First-principles data

Task: estimate the HSEsol result for Ba1 Li1 Sb1 (#187).
Answer: magnetic moment 0.00 μB/formula unit

Task: estimate the r²SCAN+rVV10 result for K2Ra2V3F12 (I4/mmm).
Answer: total spin moment 0.00 μB/formula unit

Q: What does revTPSS give for Ag5 Ba1 La4 (#123)?
A: The magnetic moment per formula unit is 0.00 μB.

Q: What does WC give for VTa2NbO8 (Cmm2) (remark: another spin order may be lower)?
A: The magnetic moment per formula unit is 3.16 μB.

Task: estimate the r2SCAN result for Fe1 Na2 S3 (#4).
Answer: magnetic moment 0.00 μB/formula unit

Q: What does rSCAN give for Co1 Fe1 (#166) (remark: doubtful: it relaxed to a cell whose proportions differ from the given one's by over 8%)?
A: The total magnetic moment is 4.68 μB per formula unit.

Q: What does r²SCAN+rVV10 give for Co1 Ni1 Pt2 (#25) (remark: another spin order may be lower)?
A: The total spin moment per formula unit is 3.67 μB.

Q: What does r2SCAN give for LiMgRhSn (F-43m)?
A: The magnetic moment is 0.00 μB per formula unit.

Q: What does PBE give for spinel CoMn$_{2}$O$_{4}$?
A: The magnetic moment is 4.99 μB per formula unit.

Task: estimate the r2SCAN result for Cr1 O4 Ti1 (#31).
Answer: total spin moment 2.00 μB per formula unit

Q: What does r2SCAN give for Co1 V3 Zr2 (#166)?
A: The magnetic moment is 0.00 μB/formula unit.

Task: estimate the r2SCAN result for HgMnHfF7 (Cmcm) (remark: another spin order may be lower).
Answer: total magnetic moment 4.97 μB/formula unit

Q: What does r2SCAN give for Ca6 Mg2 O1 (#225)?
A: The net magnetic moment is 0.00 μB per formula unit.

Q: What does vdW-DF3-opt2 give for Cd1 F2 I2 K2 (#139)?
A: The total magnetic moment per formula unit is 0.00 μB.

Q: What does PBEsol give for Al1 La3 (#221)?
A: The net magnetic moment is 0.00 μB per formula unit.

Task: estimate the r²SCANh result for La7RhTi8Sb8O48 (P312).
Answer: net magnetisation per formula unit 0.00 Bohr magnetons